| crystal | space group | method | SOC-corrected r2SCAN band gap [eV] | measured |
|---|---|---|---|---|
| Al2MgB28 | No. 1 | r²SCAN with spin–orbit coupling | 0.95 | - |
| beryllium oxide | No. 223 | r²SCAN with spin–orbit coupling | 5.79 | BeO (P63mc): band gap = 10.6 eV |
| Cs2Yb2BiAs | P4mm | r²SCAN with spin–orbit coupling | 0.00 | - |
| yttrium chloride | No. 12 | r²SCAN with spin–orbit coupling | 5.04 | - |
| Zn2Te4O10 | No. 62 | r²SCAN with spin–orbit coupling | 3.15 | - |
| LiInCl4 | C2/m | r²SCAN with spin–orbit coupling | 3.75 | - |
| NaKRb2Br4 | No. 10 | r²SCAN with spin–orbit coupling | 4.72 | - |
| C8H8ClNO2 | P21 | r²SCAN with spin–orbit coupling | 2.65 | - |
| RbTlSe2O8 | No. 148 | r²SCAN with spin–orbit coupling | 2.67 | - |
| Y2CuS4 | P21/c | r²SCAN with spin–orbit coupling | 1.96 | - |
| Cs3RbHg2Sn2 | Pm | r²SCAN with spin–orbit coupling | 0.52 | - |
| Ta2LaSrO3N3 | No. 1 | r²SCAN with spin–orbit coupling | 1.37 | - |
| MgNaSbCl6 | No. 163 | r²SCAN with spin–orbit coupling | 3.56 | - |
| SnIn2O5 | No. 63 | r²SCAN with spin–orbit coupling | 1.99 | - |
| Sc2YN3 | No. 164 | r²SCAN with spin–orbit coupling | 0.35 | - |
| Ga2Ca2O5 | No. 46 | r²SCAN with spin–orbit coupling | 3.00 | - |
| Rh2CoRb3S6 | No. 12 | r²SCAN with spin–orbit coupling | 1.26 | - |
| TiSiTe6 | No. 12 | r²SCAN with spin–orbit coupling | 0.33 | - |
| Cs2PSe5 | No. 2 | r²SCAN with spin–orbit coupling | 1.72 | - |
| LiRbTeI6 | No. 149 | r²SCAN with spin–orbit coupling | 1.71 | - |
| C38H28N2O8 | No. 2 | r²SCAN with spin–orbit coupling | 2.65 | - |
| ReRa2NaO6 | No. 225 | r²SCAN with spin–orbit coupling | 2.38 | - |
| Nb3AgO8 | No. 72 | r²SCAN with spin–orbit coupling | 1.86 | - |
| C13H10Cl2N2PtS | No. 2 | r²SCAN with spin–orbit coupling | 1.55 | - |
| CdHf(PO4)2 | C2/m | r²SCAN with spin–orbit coupling | 4.41 | - |
| C5H5Cl2Ru | C2/c | r²SCAN with spin–orbit coupling | 1.14 | - |
| In2CdF8 | No. 12 | r²SCAN with spin–orbit coupling | 4.24 | - |
| half-Heusler RuVSb | No. 216 | r²SCAN with spin–orbit coupling | 0.42 | - |
| SnK4Te2Se2 | No. 62 | r²SCAN with spin–orbit coupling | 1.88 | - |
| Rb3Ca2SnCl9 | P-3m1 | r²SCAN with spin–orbit coupling | 3.98 | - |
| GaSbO3 | No. 54 | r²SCAN with spin–orbit coupling | 1.98 | - |
| MgCaSrSi2O7 | No. 4 | r²SCAN with spin–orbit coupling | 5.25 | - |